First-principles data

Calculations on orthorhombic HfSc$_{3}$Si$_{8}$ (Pmm2, orthorhombic) with r²SCAN yield an absorption of a small sphere in water (400 to 700 nm) of 13 μm²/μm³ and an absorption of a small sphere in water (700 to 1350 nm) of 5.3 μm²/μm³.

Calculations on tetragonal Mg$_{2}$YLa (P4/mmm, tetragonal) with r²SCAN yield an absorption of a small sphere in water (400 to 700 nm) of 19 μm²/μm³ and an absorption of a small sphere in water (700 to 1350 nm) of 5.2 μm²/μm³.

Calculations on cubic ordered Zn$_{2}$Ga$_{0.5}$Al$_{0.5}$ (F$\bar{4}$3m, cubic) with r²SCAN yield an absorption of a small sphere in water (400 to 700 nm) of 2.5 μm²/μm³ and an absorption of a small sphere in water (700 to 1350 nm) of 0.62 μm²/μm³.

With r²SCAN, we obtain for orthorhombic HfY$_{2}$N$_{3}$ (Immm, orthorhombic) an absorption of a small sphere in water (400 to 700 nm) of 16 μm²/μm³ and an absorption of a small sphere in water (700 to 1350 nm) of 29 μm²/μm³.

With r²SCAN, we obtain for TaSe4 (P4/mcc) an absorption of a small sphere in water (400 to 700 nm) of 8.6 μm²/μm³ and an absorption of a small sphere in water (700 to 1350 nm) of 7.2 μm²/μm³.

Calculations on Ho3CrB7 (Cmcm) with r²SCAN yield an absorption of a small sphere in water (400 to 700 nm) of 13 μm²/μm³ and an absorption of a small sphere in water (700 to 1350 nm) of 5.9 μm²/μm³.

Calculations on Y9In3C2 (P-3m1) with r²SCAN yield an absorption of a small sphere in water (400 to 700 nm) of 15 μm²/μm³ and an absorption of a small sphere in water (700 to 1350 nm) of 5.0 μm²/μm³.

With r²SCAN, we obtain for Ti4Ag3 (I4/mmm) an absorption of a small sphere in water (400 to 700 nm) of 14 μm²/μm³ and an absorption of a small sphere in water (700 to 1350 nm) of 4.0 μm²/μm³.

With r²SCAN, we obtain for tetragonal Fe$_{2}$Nb$_{3}$ (P4/mmm, tetragonal) an absorption of a small sphere in water (400 to 700 nm) of 12 μm²/μm³ and an absorption of a small sphere in water (700 to 1350 nm) of 4.1 μm²/μm³.

With r²SCAN, we obtain for orthorhombic Ga$_{7}$Ni$_{5}$Y (Imm2, orthorhombic) an absorption of a small sphere in water (400 to 700 nm) of 14 μm²/μm³ and an absorption of a small sphere in water (700 to 1350 nm) of 5.2 μm²/μm³.

With r²SCAN, we obtain for hexagonal Ga$_{3}$Lu$_{5}$ (P6$_{3}$/mcm, hexagonal) an absorption of a small sphere in water (400 to 700 nm) of 21 μm²/μm³ and an absorption of a small sphere in water (700 to 1350 nm) of 5.9 μm²/μm³.

With r²SCAN, we obtain for SrCaAgGe (F-43m) an absorption of a small sphere in water (400 to 700 nm) of 19 μm²/μm³ and an absorption of a small sphere in water (700 to 1350 nm) of 7.6 μm²/μm³.

With r²SCAN, we obtain for tetragonal PdIr$_{2}$Ti (P4/mmm, tetragonal) an absorption of a small sphere in water (400 to 700 nm) of 6.0 μm²/μm³ and an absorption of a small sphere in water (700 to 1350 nm) of 2.9 μm²/μm³.

Calculations on cubic GaPtFeTi (F$\bar{4}$3m, cubic) with r²SCAN yield an absorption of a small sphere in water (400 to 700 nm) of 11 μm²/μm³ and an absorption of a small sphere in water (700 to 1350 nm) of 4.7 μm²/μm³.

Calculations on monoclinic In$_{2}$AuSr (P2$_{1}$/m, monoclinic) with r²SCAN yield an absorption of a small sphere in water (400 to 700 nm) of 15 μm²/μm³ and an absorption of a small sphere in water (700 to 1350 nm) of 4.4 μm²/μm³.

Calculations on rhombohedral PuUN$_{2}$ (R$\bar{3}$m, rhombohedral) with r²SCAN yield an absorption of a small sphere in water (400 to 700 nm) of 19 μm²/μm³ and an absorption of a small sphere in water (700 to 1350 nm) of 5.6 μm²/μm³.

Calculations on hexagonal Au$_{3}$Pt$_{2}$Sc$_{3}$ (P$\bar{6}$2m, hexagonal) with r²SCAN yield an absorption of a small sphere in water (400 to 700 nm) of 19 μm²/μm³ and an absorption of a small sphere in water (700 to 1350 nm) of 6.3 μm²/μm³.

Calculations on orthorhombic SnSc$_{3}$N (Cmmm, orthorhombic) with r²SCAN yield an absorption of a small sphere in water (400 to 700 nm) of 15 μm²/μm³ and an absorption of a small sphere in water (700 to 1350 nm) of 6.5 μm²/μm³.

Calculations on tetragonal Al$_{9}$Ga$_{2}$Ag (P4/mmm, tetragonal) with r²SCAN yield an absorption of a small sphere in water (400 to 700 nm) of 2.6 μm²/μm³ and an absorption of a small sphere in water (700 to 1350 nm) of 0.58 μm²/μm³.

With r²SCAN, we obtain for Zr5Ti (P-62m) an absorption of a small sphere in water (400 to 700 nm) of 12 μm²/μm³ and an absorption of a small sphere in water (700 to 1350 nm) of 3.6 μm²/μm³.

With r²SCAN, we obtain for rhombohedral ZnPdMgSr (R3m, rhombohedral) an absorption of a small sphere in water (400 to 700 nm) of 42 μm²/μm³ and an absorption of a small sphere in water (700 to 1350 nm) of 5.8 μm²/μm³.

With r²SCAN, we obtain for orthorhombic CuPd$_{5}$Sc$_{2}$ (Pbam, orthorhombic) an absorption of a small sphere in water (400 to 700 nm) of 8.5 μm²/μm³ and an absorption of a small sphere in water (700 to 1350 nm) of 2.1 μm²/μm³.

Calculations on tetragonal Ga$_{7}$NiBa$_{2}$ (P$\bar{4}$m2, tetragonal) with r²SCAN yield an absorption of a small sphere in water (400 to 700 nm) of 15 μm²/μm³ and an absorption of a small sphere in water (700 to 1350 nm) of 5.4 μm²/μm³.

With r²SCAN, we obtain for orthorhombic OsY$_{2}$B$_{6}$ (Pbam, orthorhombic) an absorption of a small sphere in water (400 to 700 nm) of 9.3 μm²/μm³ and an absorption of a small sphere in water (700 to 1350 nm) of 3.0 μm²/μm³.

With r²SCAN+rVV10, we obtain for monoclinic Y$_{4}$SiI$_{5}$ (C2/m, monoclinic) an absorption of a small sphere in water (400 to 700 nm) of 15 μm²/μm³ and an absorption of a small sphere in water (700 to 1350 nm) of 9.3 μm²/μm³.

Calculations on tetragonal Al$_{4}$GaAg$_{3}$La$_{2}$ (P$\bar{4}$m2, tetragonal) with r²SCAN yield an absorption of a small sphere in water (400 to 700 nm) of 18 μm²/μm³ and an absorption of a small sphere in water (700 to 1350 nm) of 6.8 μm²/μm³.

Calculations on Sc4C2BiS (P-6m2) with r²SCAN yield an absorption of a small sphere in water (400 to 700 nm) of 16 μm²/μm³ and an absorption of a small sphere in water (700 to 1350 nm) of 7.3 μm²/μm³.

With r²SCAN, we obtain for tetragonal Al$_{5}$RhRu$_{4}$ (P4/mmm, tetragonal) an absorption of a small sphere in water (400 to 700 nm) of 24 μm²/μm³ and an absorption of a small sphere in water (700 to 1350 nm) of 6.0 μm²/μm³.

With r²SCAN, we obtain for tetragonal Pd$_{3}$WTi$_{4}$ (P4/mmm, tetragonal) an absorption of a small sphere in water (400 to 700 nm) of 17 μm²/μm³ and an absorption of a small sphere in water (700 to 1350 nm) of 5.2 μm²/μm³.

With r²SCAN, we obtain for tetragonal Al$_{4}$Ir$_{5}$Ta (P4/mmm, tetragonal) an absorption of a small sphere in water (400 to 700 nm) of 14 μm²/μm³ and an absorption of a small sphere in water (700 to 1350 nm) of 7.2 μm²/μm³.

With r²SCAN, we obtain for tetragonal ordered LaNi$_{2}$Ge$_{0.5}$Si$_{1.5}$ (P$\bar{4}$m2, tetragonal) an absorption of a small sphere in water (400 to 700 nm) of 19 μm²/μm³ and an absorption of a small sphere in water (700 to 1350 nm) of 7.9 μm²/μm³.

Calculations on tetragonal InAg$_{4}$ (I4/m, tetragonal) with r²SCAN yield an absorption of a small sphere in water (400 to 700 nm) of 21 μm²/μm³ and an absorption of a small sphere in water (700 to 1350 nm) of 1.2 μm²/μm³.